[r2SCAN+rVV10] hexagonal Zn (0001)/half-Heusler NdPdBi (110) interface (remark: this method failed a lab check: work of separation): separation work = 1.41 J/m²
[r2SCAN+rVV10 with HSE06 band edges] hexagonal TaB₂ (0001) contact to monoclinic SrAl₄O₇ (100) (remark: this method failed a lab check: a barrier's change between two metals on one substrate): ΦBn = 0.862 eV, ΦBp = 4.73 eV
[r2SCAN+rVV10] C26H22N2O10S2 (space group P-1): bulk elastic modulus = 18 GPa
[DFT (r2SCAN)] SrP₂TeO₈ (space group P2₁/c): energy above the ground-state hull = 0.0 meV/atom, cohesion energy = 5.14 eV per atom, crystallographic density Dx = 4.23 g/cm^3, ΔEf with SOC = -2.340 eV per atom
[DFT (r2SCAN)] Fe₂Hf₃Si₃ (space group Cmcm): average vacancy-set energy = 2.00 eV
[DFT (r2SCAN)] Al₂Pd₃Sr (space group Cmcm): plasma energy ħω_p = 3.70 eV, Fermi velocity vF (rms) = 5.01 ×10⁵ m/s, ρ0λ product = 19.4 ×10⁻¹⁶ Ω m², minimum plasma frequency = 2.94 eV, largest principal value of ωp = 4.09 eV, best-axis ρλ = 16.6 ×10⁻¹⁶ Ω m²
[hybrid DFT (HSE06)] SbHPOCl₃F₆ (space group Pnma): calculated electronic band gap = 6.70 eV
[r2SCAN+rVV10] orthorhombic SrBi₂Ta₂O₉ (100)/orthorhombic Sr₃Sn₂O₇ (100) interface: separation work = 1.73 J/m², smallest cross-interface atomic separation = 2.33 angstrom, dipole potential step across the interface = 3.51 eV
[DFT (r2SCAN)] TiLaAsO₂ (space group Cmcm), at 600 K (remark: metallic, and in good metals electrons carry most of the heat; the lattice part leaves out scattering by electrons, so may be too high): phononic part of the thermal conductivity = 3.4 W/m-K, isotopically pure κph = 3.4 W/m-K, lattice contribution to the thermal conductivity with 100 nm grains = 2.7 W/m-K, lattice heat diffusivity = 1.4 mm²/s, isochoric heat capacity per unit volume = 2.51 MJ/(m³ K), heat-capacity-weighted phonon–phonon linewidth in per cent of frequency = 4.0
[GW (G₀W₀@r2SCAN)] ZnCa₂As₂ (space group Cmc2₁): calculated minimum direct energy gap = 1.87 eV, quasiparticle weight at the valence band maximum = 0.77, CBM quasiparticle weight Z = 0.79, calculated band gap with SOC = 1.81 eV, calculated Eg^dir (with SOC) = 1.81 eV
[DFT (r2SCAN)] Zr5Sn3Si (space group P63/mcm): unscreened free-electron (Drude) plasma energy = 2.83 eV, smallest principal value of unscreened ħω_p = 2.17 eV, lowest plasmon energy = 17.00 eV, absorptance averaged over the solar spectrum in the opaque limit = 48 %, visible light transmission (VLT) through a 10 nm film = 24 %, spectral width of the indefinite-permittivity range = 0.00 eV
[r2SCAN+rVV10] In₂SbTe (space group I4₁/amd): crystallographic density Dx = 6.98 g/cm^3, E_hull (compound itself excluded from the hull) = 61 meV/atom, cohesion energy = 2.91 eV per atom, density of states at the Fermi level = 0.26 per eV per atom
[DFT (r2SCAN)] orthorhombic molybdenum nickel boride: Mo 4d projected DOS at the Fermi level (states/eV per Mo atom) = 0.57, Ni 3d projected DOS at the Fermi level (states/eV per Ni atom) = 0.40, B 2p projected DOS at the Fermi level (states/eV per B atom) = 0.069
[DFT (r2SCAN)] Ti3CAs (space group Cmcm): volume per atom = 13.7 A^3/atom
[hybrid DFT (HSE06)] In3WTe2 (space group I4/mmm): density of states within about 0.2 eV of the Fermi energy = 0.495 states/eV per atom
[DFT (r2SCAN)] Sn₂V₅Ti (space group P4̄m2): magnitude of the Ti spin magnetic moment with spin-orbit coupling = 0.42 μB, total ms (with SOC) = 0.86 μB per formula unit
[DFT (LDA)] RhCuMo₂ (space group I4/mmm): density of states within about 0.2 eV of the Fermi energy = 1.108 states/eV per atom, Fermi velocity averaged over the Fermi surface = 3.389 10⁵ m/s
[r2SCAN+U] Sr3MnHf2O9 (space group P-3m1): average Sr Bader charge = 1.63 e, average Mn Bader charge = 2.05 e, average Hf Bader charge = 2.66 e, average O Bader charge = -1.36 e
[DFT (r2SCAN)] LiH₃As₂O₇ (space group C2/m): stiffness coefficient c11 = 83.9 GPa, stiffness coefficient c12 = 22.9 GPa, stiffness coefficient c13 = 22.3 GPa, stiffness coefficient c22 = 58.4 GPa, stiffness coefficient c23 = 35.8 GPa, stiffness coefficient c33 = 83.8 GPa
[SevenNet-0 (machine-learned potential)] Ni₂SrSi₂ (space group I4/mmm): ΔHf = -0.59 eV per atom
[r2SCAN+rVV10] C₁₆H₂₆Cl₂N₂O₁₆ (space group P1̄): 2p-projected electron count per N site in the occupied bands = 3.0, mean energy of the filled nitrogen 2p states measured from the valence band edge = -6.93 eV, 3p-projected electron count per Cl site in the occupied bands = 1.4, mean energy of the filled chlorine 3p states measured from the valence band edge = -8.19 eV
[r2SCAN with HSE06 band edges] IrGa on SiGe(110) (remark: this method failed its lab check): ΦBn = 0.80 eV, ΦBp = 0.24 eV
[DFT (r2SCAN)] Mg4MnTa3N8 (space group R-3m): plasma energy ħω_p = 3.48 eV, Fermi velocity vF (rms) = 3.99 ×10⁵ m/s, ρ0λ product = 17.9 ×10⁻¹⁶ Ω m², minimum plasma frequency = 2.60 eV, largest principal value of ωp = 3.85 eV, best-axis ρλ = 14.9 ×10⁻¹⁶ Ω m²
[DFT (r2SCAN)] Ga₂B₂NP₃ (space group P3m1): crystallographic density Dx = 3.905 g/cm^3, average nearest-neighbor distance ⟨dNN⟩ = 2.022 angstrom, a = 3.404 angstrom, unit-cell parameter c = 11.36 angstrom, mean bond length between the B site and its 4 nearest neighbours = 2.023 angstrom